## Ac3Cu2GaO9 (P-3m1)
r2SCAN meta-GGA results
energy above the convex hull: 22 meV/atom
energy of cohesion: 5.60 eV/atom
calculated density: 9.33 g/cm3
DFT+SOC formation energy: -2.478 eV/atom

## LiAgGaBr5 (C2/c)
r2SCAN+rVV10 results
energy above the convex hull: 59 meV/atom
energy of cohesion: 2.87 eV/atom
calculated density: 4.31 g/cm3

## EuGa2Se4 (Cccm)
r2SCAN+rVV10 results
energy above the convex hull: 7 meV/atom
energy of cohesion: 3.95 eV/atom
calculated density: 5.57 g/cm3
expt.: EuGa2Se4 (orthorhombic, Fddd): density 5.48 g/cm³ (X-ray density)

## KLiTiSe3 (C2/c)
r2SCAN+rVV10 results
energy above the convex hull: 17 meV/atom
energy of cohesion: 4.00 eV/atom
calculated density: 3.68 g/cm3

## C17H14Cu2I2NP (P-1)
r2SCAN+rVV10 results
energy above the convex hull: 182 meV/atom
energy of cohesion: 4.96 eV/atom
calculated density: 2.39 g/cm3
DFT+SOC formation energy: -0.006 eV/atom

## C6H2N6O2 (P21/c)
r2SCAN+rVV10 results
energy above the convex hull: 353 meV/atom
energy of cohesion: 5.35 eV/atom
calculated density: 1.95 g/cm3

## TlV4O8 (Cm)
r2SCAN+U results
energy above the convex hull: 2 meV/atom
calculated density: 6.01 g/cm3
DFT+SOC formation energy: -2.308 eV/atom

## FrNbF6 (P42/mcm)
r2SCAN meta-GGA results
energy above the convex hull: 0.0 meV/atom
calculated density: 4.08 g/cm3
DFT+SOC formation energy: -3.388 eV/atom

## Rb2Cu2NiF6 (C2/m)
r2SCAN+U results
energy above the convex hull: 179 meV/atom
calculated density: 4.54 g/cm3

## CaSeO3 (P21/c)
r2SCAN meta-GGA results
energy above the convex hull: 0.0 meV/atom
energy of cohesion: 4.66 eV/atom
calculated density: 3.91 g/cm3

## MnSiF6 (P21/c)
r2SCAN+U results
energy above the convex hull: 0.0 meV/atom
calculated density: 3.33 g/cm3

## Ca2MgIrO6 (C2/m)
r2SCAN meta-GGA results
energy above the convex hull: 20 meV/atom
energy of cohesion: 5.30 eV/atom
calculated density: 5.66 g/cm3
DFT+SOC formation energy: -2.305 eV/atom

## Rb3CaPb2Br9 (P-3m1)
r2SCAN+rVV10 results
energy above the convex hull: 78 meV/atom
energy of cohesion: 3.25 eV/atom
calculated density: 4.05 g/cm3
DFT+SOC formation energy: -1.596 eV/atom

## C5H7O2Tl (Iba2)
r2SCAN+rVV10 results
energy above the convex hull: 131 meV/atom
energy of cohesion: 4.56 eV/atom
calculated density: 3.40 g/cm3
DFT+SOC formation energy: -0.349 eV/atom

## HfVO4 (I41md)
r2SCAN+U results
energy above the convex hull: 84 meV/atom
calculated density: 7.22 g/cm3
DFT+SOC formation energy: -3.097 eV/atom

## Cs2V5O13 (I4mm)
r2SCAN+U results
energy above the convex hull: 0.0 meV/atom
calculated density: 3.38 g/cm3
expt.: density 3.39 g/cm³ (tetragonal)

## SrBe2As2 (P-3m1)
r2SCAN meta-GGA results
energy above the convex hull: 15 meV/atom
energy of cohesion: 3.75 eV/atom
calculated density: 4.44 g/cm3

## C13H16N2O6S (P1)
r2SCAN+rVV10 results
energy above the convex hull: 300 meV/atom
energy of cohesion: 4.68 eV/atom
calculated density: 1.59 g/cm3

## Lu2NiGeO6 (R-3)
r2SCAN+U results
energy above the convex hull: 99 meV/atom
calculated density: 8.84 g/cm3

## Ba2HTeO6 (P1)
r2SCAN meta-GGA results
energy above the convex hull: 90 meV/atom
energy of cohesion: 4.48 eV/atom
calculated density: 5.48 g/cm3
DFT+SOC formation energy: -1.903 eV/atom

## KScSiS4 (P21)
r2SCAN meta-GGA results
energy above the convex hull: 21 meV/atom
energy of cohesion: 4.57 eV/atom
calculated density: 2.45 g/cm3

## Rb3TlCe2Se6 (C2/m)
r2SCAN+rVV10 results
energy above the convex hull: 27 meV/atom
energy of cohesion: 4.07 eV/atom
calculated density: 5.16 g/cm3
DFT+SOC formation energy: -1.583 eV/atom

## C14H18Cl2N2 (C2)
r2SCAN+rVV10 results
energy above the convex hull: 131 meV/atom
energy of cohesion: 4.70 eV/atom
calculated density: 1.40 g/cm3

## Ag2PbTiF8 (P2/m)
r2SCAN meta-GGA results
energy above the convex hull: 53 meV/atom
energy of cohesion: 4.23 eV/atom
calculated density: 5.74 g/cm3
DFT+SOC formation energy: -2.504 eV/atom